Simulation summary

Calculations on Na2Cd(SO4)2 (space group C2/c, #15) with DFT (r2SCAN) yield a formation energy of -1.8 eV/atom.